First-principles data

r2SCAN with spin–orbit coupling gives Cs4ZnGe2O7 (P-1, No. 2) an energy separation of the spin-split valence bands of 0.00 meV, a spin-splitting coefficient αVB of 0.00 eV Å, a SOC-induced conduction-band spin splitting of 0.00 meV and a CB spin-splitting coefficient α of 0.00 eV Å. r2SCAN predicts that ScHf2Ge2 (P4/mbm, No. 127) has a resistivity–mean free path product along the worst axis of 27.0 ×10⁻¹⁶ Ω m² and a spin polarisation of the current of 37 %. r2SCAN+rVV10 shifted to the HSE06 gap predicts that CsTlAg2Cl4 (I222, No. 23) has a photon energy at which the direct absorption coefficient reaches 1 μm⁻¹ of 4.05 eV, a calculated absorption onset energy minus bandgap of 0.71 eV, a photon energy at which the direct absorption coefficient reaches 10 μm⁻¹ of 4.59 eV, an optical absorption coefficient for vertical transitions at a wavelength of 589 nm of 0.00 per μm and a photovoltaic efficiency limit of a 0.5 μm film from direct optical transitions of 0.0 %. PET-MAD-S 1.6 (machine-learned potential) gives Ag3PtGa3Ge2 (P-62m) a mean atomic volume of 18 Å3/atom. r2SCAN predicts that Ta2NbAl (P4/mmm, No. 123) has a L* value of 81, an a* (CIELAB colour) of -1, a b* value of 0.00 and a chroma C* of 1. HSE06 predicts that C12H14N4 (P-1) has an electronic contribution to the dielectric constant of 3.13, a refractive index of 1.77, a birefringence of 0.420, a reflectance R (hν < Eg) of 0.077 and an electronic polarizability of 23.3 Å³ per formula unit. r2SCAN+rVV10 predicts that a cubic PbF2(111)/hexagonal MoTe2(0001) stack has an interfacial work of separation of 0.289 J/m², a shortest interatomic distance across the interface of 3.20 angstrom and an interfacial dipole shift of 0.0927 eV. r2SCAN predicts that FeSeS (P21/c, No. 14) has a bulk elastic modulus of 138 GPa.